Computed values

At the DFT-r2SCAN level, Y₂Bi₂O₇ (space group C222₁) shows a magnetic moment of 0.00 μB/formula unit. At the DFT-r2SCAN level, YZrCu₂Ga₂ (space group P-6m2) shows a magnetic moment of 0.71 μB/formula unit. At the PBE+U level, MgMnTe₂ (space group P-3m1) (remark: not the ground state) shows a magnetic moment of 5.0 μB/formula unit. According to r²SCAN+rVV10, BaTa₂Se₄ (space group Pmm2) has a magnetic moment of 0.00 μB/formula unit. At the DFT-r2SCAN level, Ti₄NbIr (space group C2/m) shows a magnetic moment of 0.00 μB/formula unit. According to DFT-r2SCAN, SrBi3 (space group Pm-3m) has a magnetic moment of 0.00 μB/formula unit. According to DFT-r2SCAN, CaFeIrGe₂ (space group I-4m2) (remark: other calculations of this phase find no net moment) has a magnetic moment of 2.74 μB/formula unit. According to r²SCAN+U, Cs2Li2FeO4 (space group P-1) has a magnetic moment of 0.00 μB/formula unit. According to DFT-r2SCAN, PtIn (space group C2/m) has a magnetic moment of 0.00 μB/formula unit. At the r²SCAN+rVV10 level, Li₂ZrPtSb₂ (space group P-4m2) shows a magnetic moment of 0.00 μB/formula unit. According to DFT-r2SCAN, Ti₂Ta₁₈Hg₃Cd (space group P4mm) has a magnetic moment of 0.00 μB/formula unit. At the DFT-r2SCAN level, FePtPdMn (space group I-4m2) (remark: another spin order may be lower) shows a magnetic moment of 0.57 μB/formula unit. At the r²SCAN+rVV10 level, BeHCl (space group C2/m) shows a magnetic moment of 0.00 μB/formula unit. According to r²SCAN+rVV10, HgCd₃As₂Br₂ (space group Pmma) has a magnetic moment of 0.00 μB/formula unit. According to r²SCAN+rVV10, Rb₂RhCl₆ (space group Fm-3m) has a magnetic moment of 1.00 μB/formula unit. According to DFT-r2SCAN, ThMg₃₄B₇₀ (space group P6/m) has a magnetic moment of 0.00 μB/formula unit. At the r²SCAN+rVV10 level, Lu₂PtC (space group R-3m) shows a magnetic moment of 0.00 μB/formula unit. At the r²SCAN+rVV10 level, Ba₄Ac₂GeTe₅ (space group P-3m1) shows a magnetic moment of 0.00 μB/formula unit. At the DFT-r2SCAN level, RbOsO₃ (space group Pn-3) shows a magnetic moment of 0.00 μB/formula unit. According to DFT-r2SCAN, BaLa₂O₄ (space group Fd-3m) has a magnetic moment of 0.00 μB/formula unit. According to DFT-r2SCAN, TcMn₂C (space group Pnma) has a magnetic moment of 0.00 μB/formula unit. According to DFT-PBEsol, MnFe₄Pd₂Ni (space group P4/mmm) (remark: another spin order may be lower) has a magnetic moment of 15.34 μB/formula unit. According to DFT-r2SCAN, Ga₈Ge (space group I4/mmm) has a magnetic moment of 0.00 μB/formula unit. At the DFT-r2SCAN level, Hf₄N₃ (space group I4/mmm) shows a magnetic moment of 0.00 μB/formula unit. At the DFT-r2SCAN level, Ti2CrSn4 (space group Cccm) shows a magnetic moment of 0.00 μB/formula unit. According to DFT-r2SCAN, Ca2GaIrO6 (space group C2/m) has a magnetic moment of 0.00 μB/formula unit. At the DFT-PBE level, MoReS4 (space group P-6m2) shows a magnetic moment of 0.45 μB/formula unit. According to DFT-r2SCAN, CuMoO4 (space group C2/m) has a magnetic moment of 0.00 μB/formula unit. According to DFT-r2SCAN, Ir₅Ga₄Sn (space group I4mm) has a magnetic moment of 0.00 μB/formula unit. At the r²SCAN+rVV10 level, KLaAuSb (space group F-43m) shows a magnetic moment of 0.00 μB/formula unit. According to DFT-r2SCAN, Sr₂Ga₃Al (space group P-6m2) has a magnetic moment of 0.00 μB/formula unit. According to DFT-r2SCAN, FePd6Ag (space group Fm-3m) has a magnetic moment of 5.29 μB/formula unit.